{"formula": "CaY2Te4", "sg": "P2/m", "xc": "r2SCAN+SOC", "remark": "The undoped crystal's own electrons and holes change the coefficient by 10 μV/K or more up to 10¹⁹ per cm³ at 900 K, and the second set's often at heavier doping and lower temperature too. Those values hang on the gap, and on giving electrons and holes the same relaxation time. r2SCAN usually makes a gap too narrow. HSE06 gives these bands a gap of 0.90 eV", "intrinsic σ/τ along the most conductive axis at 300 K [×10¹⁸ per Ω m s]": 9.2e-06, "intrinsic σ/τ along the most conductive axis at 600 K [×10¹⁸ per Ω m s]": 0.012, "intrinsic σ/τ along the most conductive axis at 900 K [×10¹⁸ per Ω m s]": 0.18, "σ2/τ (undoped, 300 K) [×10¹⁸ per Ω m s]": 7.6e-06, "σ2/τ (undoped, 600 K) [×10¹⁸ per Ω m s]": 0.0097, "σ2/τ (undoped, 900 K) [×10¹⁸ per Ω m s]": 0.14}
{"formula": "uranium oxytelluride", "sg": "P4/nmm, tetragonal", "measured": "ordered moment = 2.7 μB (tetragonal, for U, neutron diffraction)", "xc": "r2SCAN meta-GGA", "U magnetic moment [Bohr magnetons]": 1.79, "O magnetic moment [Bohr magnetons]": -0.05, "Te magnetic moment [Bohr magnetons]": -0.10}
{"formula": "AgCuZn4", "sg": "P4/mmm", "xc": "DFT-LDA", "remark": "without LO-TO splitting", "maximum zone-center phonon frequency (no LO-TO splitting) [cm^-1]": 233}
{"formula": "AlGa₂Zn₄", "sg": "R3̄m, rhombohedral", "xc": "r2SCAN meta-GGA", "color coordinate L*": 95, "a*": 0.00, "yellowness (b*)": -1, "CIELAB chroma C*": 1}